We ran LDA on Ga3AlP4 [Amm2, no. 38] and found that its cell volume V is 321.3 Å³, its number of formula units Z is 2 and its volume per atom is 20.08 Å³.
When WTi2VSi4 [Pmm2, no. 25] is calculated with PBE, the cell volume V (Z = 1) is 115.8 Å³.
When ordered In2Se0.25S0.75 [Cm, no. 8] is calculated with PBEsol, the cell volume V (24 atoms) is 585.6 Å³ and the volume per atom is 24.40 Å³.
When SrRh2Ge [Cmcm, no. 63] is calculated with r²SCAN, the cell volume V is 317.0 Å³ and the number of atoms in the cell is 16.
We ran PBEsol on ZrNbN [P4/nmm, no. 129] and found that its cell volume V (6 atoms) is 84.74 Å³.
We ran PBEsol on ZrNbTa2Si4 [Pmmm, no. 47] and found that its cell volume V (Z = 1) is 127.3 Å³.
When LaRu2Zn2C [P4/mmm, no. 123] is calculated with r2SCAN+SOC, the cell volume V is 94.82 Å³, the number of formula units Z is 1 and the volume per atom is 15.80 Å³.
We ran HSE06+D3 on Sb2OSe2 [C2/m, no. 12] and found that its cell volume V (20 atoms) is 443.0 Å³.
When Al3BP3As [Pmm2] is calculated with r²SCAN, the cell volume V (8 atoms) is 149.1 Å³.
We ran AM05 on layered hexagonal MgMoN2 and found that its cell volume V (Z = 2) is 76.09 Å³.
When matlockite (PbFCl) [P4/nmm, no. 129] is calculated with PET-OMat-S (machine-learned potential), the cell volume V is 126.7 Å³ and the number of formula units Z is 2.
When GaPN2O [Cm, no. 8] is calculated with revPBE, the cell volume V (Z = 4) is 249.1 Å³.